According to r2SCAN+rVV10, orthorhombic Co<sub>2</sub>Si (100) on monoclinic Ca<sub>3</sub>V<sub>2</sub>O<sub>8</sub> (100) has a shortest distance across of 1.80 Å and an interface dipole of 0.611 eV.
At the r2SCAN+rVV10 level, D022 NbGa<sub>3</sub> (112) on tetragonal ZrO<sub>2</sub> (001) shows a shortest distance across of 2.03 Å and an interface dipole of -0.122 eV.
According to r2SCAN+rVV10, orthorhombic CaAg (111) on wurtzite-derived Mg<sub>2</sub>PN<sub>3</sub> (100) has a shortest distance across of 2.32 Å and an interface dipole of 1.45 eV.
At the r2SCAN+rVV10 level, cubic MgAl<sub>2</sub>O<sub>4</sub> (100) on tetragonal CaHI (001) shows a shortest distance across of 2.54 Å.
According to r2SCAN+rVV10, fcc Au (100) on rhombohedral NaInSe<sub>2</sub> (10-14) has a shortest distance across of 2.77 Å and an interface dipole of 1.03 eV.
According to r2SCAN+rVV10, Fm-3m ScAs(100) on I41md NbAs(001) has a shortest distance across of 2.52 Å.
At the r2SCAN+rVV10 level, hcp Os (10-10) on cubic Ge (100) shows a shortest distance across of 2.43 Å and an interface dipole of 0.889 eV.
According to r2SCAN+rVV10, hexagonal Ho (10-10) on tetragonal AlInP<sub>2</sub> (100) [zincblende (110)] has a shortest distance across of 2.60 Å and an interface dipole of -1.08 eV.
According to r2SCAN+rVV10, tetragonal Nb<sub>4</sub>N<sub>5</sub> (001) on cubic InSb (110) has a shortest distance across of 2.92 Å and an interface dipole of -1.15 eV.
At the r2SCAN+rVV10 level, cubic PtSn<sub>2</sub> (110) on cubic Gd<sub>2</sub>O<sub>3</sub> (110) shows a shortest distance across of 2.12 Å and an interface dipole of 1.65 eV.
According to r2SCAN+rVV10, TiSi<sub>2</sub> (111) (Fddd) on trirutile ZnSb<sub>2</sub>O<sub>6</sub> (100) has a shortest distance across of 1.62 Å and an interface dipole of -1.51 eV.
According to r2SCAN+rVV10, hexagonal Zr<sub>3</sub>Al<sub>3</sub>C<sub>5</sub> (0001) on rhombohedral CrCl<sub>3</sub> (0001) has a shortest distance across of 2.23 Å and an interface dipole of -2.83 eV.